Calculated properties

Formula & Symmetry & Case & Functional & Remark & Result \\
\hline
monoclinic HfO₂ & P2₁/c & S(O)–Cuᵢ complex & r²SCAN & S_O–Cu_i(+6) may not be converged; a level of S_O–Cu_i may be missing & metastable (+6/+5) CTL above the VBM 0.37 eV \\
Ba6In4NHOF24 & P1 & - & r²SCAN & - & formation enthalpy -3.25 eV per atom \\
Rb₃ReO₅ & P2₁2₁2₁ & - & r²SCAN & - & mass density 4.10 g/cm3; energy above the lowest-energy combination of other phases 60 meV per atom; E_coh 4.57 eV per atom \\
Ca₃Cr₂O₈ & C2 & - & r2SCAN+U & - & mean atomic spin moment of chromium including its induced spin density 1 Bohr magnetons \\
TlHCO₂ & Pnna & point defect Vac(O) & r2SCAN with HSE06 band edges & - & zero-phonon line (ZPL) for electron capture at q = +2 2.37 eV; relaxation energy for electron capture in charge state +2 1.36 eV; emission peak energy for radiative electron capture in charge state +2 1.01 eV; emission linewidth at 300 K for electron capture by the +2 charge state 0.80 eV \\
Na₂SrTeI₂ & Pmmn & - & r2SCAN+rVV10 & - & formation enthalpy -1.63 eV per atom \\
Zr₈Cu & I4/mmm & - & r²SCAN & - & modulus of rigidity 20.4 GPa; modulus of elasticity 57.1 GPa; transverse contraction ratio 0.40; mass density 6.69 g/cm3; bulk modulus −V(∂P/∂V) 90.8 GPa; elastic anisotropy index Aᵁ 6.2 \\
CaNp(PO₄)₂ & C2 & - & r2SCAN shifted to the HSE06 gap & - & refractive index for 589 nm light polarised at an angle of 4° to the a-axis 1.76; refractive index n for 589 nm light polarised nearly perpendicular to (010) 1.80; index of refraction along c at a wavelength of 589 nm 1.82 \\